At the HSE06 level, Ta3TiCr2Pt2 (space group I4mm) shows a V/N of 15.3 Å3/atom.

At the PBEsol level, the point defect $\mathrm{Hg_{Zn}}$ in Fe$_{3}$ZnAl$_{4}$ (space group P4/mmm) (1/4 substitution) (remark: doubtful) shows a spin polarization P close to the Fermi level of -8.13 %.

At the r2SCAN level, V$_{2}$Ir$_{9}$Pt (space group P4/mmm) shows an incompressibility of 345 GPa.

At the r2SCAN level, ThMn$_{12}$ (space group I$\bar{4}$m2) shows a principal EFG component V$_{zz}$ at the Th site of 14.9 ×10²¹ V/m², an electric field gradient asymmetry η at the thorium nucleus of 0.00, a size of the Th NMR quadrupolar coupling C$_{Q}$ of 1118 MHz and a highest-frequency Th NQR line of 335 MHz.

At the r2SCAN level, RuCu$_{4}$ (space group I4/mmm) shows a DOS within ~0.2 eV of E$_{F}$ of 0.654 states/eV per atom, a Drude plasma energy ħω_p averaged over directions of 6.400 eV, an ω$_{p}$ (basal plane) of 7.095 eV, a ħω_p,c of 4.710 eV, a ρ$_{0λ}$ averaged over transport directions of 7.267 10⁻¹⁶ Ω m² and a ρλ perpendicular to the c-axis of 6.008 10⁻¹⁶ Ω m².

At the r2SCAN level, Na$_{2}$LiCdF$_{6}$ (space group P2$_{1}$/c) shows a ΔH$_{f}$ of -2.52 eV per atom.

At the r2SCAN level, LaCu3Zn (space group I4mm) shows an ε″ (interband, 0.5 eV) of 92, an ε″ (interband, 0.75 eV) of 73, an ε″ (interband, 1 eV) of 46, an ε″ (interband, 1.25 eV) of 32, an ε″ (interband, 1.5 eV) of 24 and an ε″ (interband, 2 eV) of 12.

At the r2SCAN level, YRu$_{2}$As$_{2}$ (space group I4/mmm) shows a principal EFG component V$_{zz}$ at the Y site of -3.78 ×10²¹ V/m², an electric field gradient asymmetry η at the yttrium nucleus of 0.00, a principal EFG component V$_{zz}$ at the Ru site of -0.84 ×10²¹ V/m², an electric field gradient asymmetry η at the ruthenium nucleus of 0.00, a size of the Ru NMR quadrupolar coupling C$_{Q}$ of 9.33 MHz and a highest-frequency Ru NQR line of 2.80 MHz.